With SevenNet-l3i5 (machine-learned potential), we obtain for ScHfZn2 in P4/mmm a volume of the unit cell (4 atoms) of 73.45 Å³.
Calculations on cubic zirconium dioxide with SCAN yield a cell volume V of 130.4 Å³ and a number of atoms in the cell of 12.
Calculations on MgIn8 in I4/mmm, no. 139 with DFT-PBEsol yield a conventional cell volume (18 atoms) of 449.0 Å³.
With optB86b-vdW, we obtain for orthorhombic arsenic(V) oxide a unit cell volume (Z = 4) of 346.9 Å³ and a volume per atom of 12.39 Å³.
Calculations on MoBS3 in P-3m1, no. 164 with r2SCAN+rVV10 yield a cell volume V of 162.8 Å³ and a number of formula units Z of 2.
With DFT-PBEsol, we obtain for VMoC in I-4m2, no. 119 a cell volume (12 atoms) of 139.2 Å³.
With TM, we obtain for Mg3Be3Se5Te in P3m1, no. 156 a unit cell volume (12 atoms) of 266.0 Å³.
With DFT-PBE, we obtain for rutile-type iridium oxide a unit cell volume of 64.90 Å³, a number of atoms in the cell of 6 and a volume per atom of 10.82 Å³.
Calculations on rock-salt strontium selenide in Fm-3m, no. 225 with rVV10 yield a volume of the conventional unit cell (8 atoms) of 250.4 Å³.
Calculations on CoMg8 in P-62m, no. 189 with DFT-PBEsol yield a unit cell volume (Z = 1) of 184.2 Å³.
Calculations on MgInSi in P21/m, no. 11 with DFT (r2SCAN) yield a conventional cell volume of 131.8 Å³ and a number of formula units Z of 2.
Calculations on Mn4FeIr in P4/nmm, no. 129 with DFT (r2SCAN) yield a cell volume V (12 atoms) of 164.0 Å³ and a volume per atom of 13.67 Å³.
Calculations on Cd2Hg3S4Se in Imm2, no. 44 with DFT-PBEsol yield a volume of the conventional unit cell (20 atoms) of 517.3 Å³ and a volume per atom of 25.87 Å³.
Calculations on Zn2Hg2Se3Te in Pm, no. 6 with DFT (r2SCAN) yield a cell volume V of 219.2 Å³ and a number of atoms in the cell of 8.
With DFT (r2SCAN), we obtain for Mg2Pd3Zn4 in C2/m, no. 12 a cell volume (Z = 2) of 266.2 Å³ and a volume per atom of 14.79 Å³.
Calculations on AgIn5Te8 in C2, no. 5 with r2SCAN+rVV10 yield a volume of the conventional unit cell of 981.7 Å³ and a number of atoms in the cell of 28.
Calculations on Zn2SSe in P-4m2, no. 115 with DFT (r2SCAN) yield a unit cell volume (4 atoms) of 83.88 Å³.
Calculations on Cs2TlAs in Amm2, no. 38 with WC yield a conventional cell volume of 339.1 Å³ and a number of atoms in the cell of 8.
Calculations on Ti15RuS32 in R-3m, no. 166 with r2SCANh yield a conventional cell volume (hexagonal axes) of 2795 Å³ and a number of formula units Z of 3.
With DFT-PBEsol, we obtain for Cu2SnO4 in C2/m a unit cell volume (14 atoms) of 165.1 Å³.
Calculations on MgCdZn2Te4 in I-42m, no. 121 with r2SCAN+rVV10 yield a cell volume V of 495.4 Å³ and a number of formula units Z of 2.
With PET-OMAD-S (machine-learned potential), we obtain for YZr3N4 in Pm-3m, no. 221 a unit cell volume of 98.29 Å³, a number of formula units Z of 1 and a volume per atom of 12.29 Å³.
With DFT-PBEsol, we obtain for HfTi4C5 in R-3m, no. 166 a volume of the conventional unit cell (hexagonal axes) of 311.4 Å³ and a number of formula units Z of 3.
Calculations on PbCd2Te3 in P3m1, no. 156 with N12 yield a conventional cell volume (12 atoms) of 460.5 Å³.
With DFT (r2SCAN), we obtain for YHgPb in P63mc, no. 186 a unit-cell volume (Z = 2) of 159.3 Å³.
With hybrid DFT (HSE06), we obtain for MnGa4 in Im-3m a unit cell volume (10 atoms) of 181.4 Å³.
Calculations on GeSb2Se2Te2 in R3m with rev-vdW-DF2 yield a cell volume (hexagonal axes) of 598.2 Å³ and a number of formula units Z of 3.
With DFT-PBEsol, we obtain for MgPbO3 in Pm-3m, no. 221 a cell volume (Z = 1) of 72.32 Å³ and a volume per atom of 14.46 Å³.
Calculations on Ba4CaZn in P4/mmm, no. 123 with DFT-PBEsol yield a unit cell volume of 276.8 Å³, a number of atoms in the cell of 6 and a volume per atom of 46.13 Å³.
Calculations on titanium ditelluride in Pbcn, no. 60 with hybrid DFT (HSE06) yield a unit cell volume of 324.0 Å³ and a number of formula units Z of 4.
With r2SCAN+rVV10, we obtain for V2OTe2 in I4/mmm, no. 139 a unit-cell volume of 214.3 Å³ and a number of atoms in the cell of 10.
With r2SCAN+rVV10, we obtain for lanthanum hafnate pyrochlore a conventional cell volume of 1241 Å³ and a number of atoms in the cell of 88.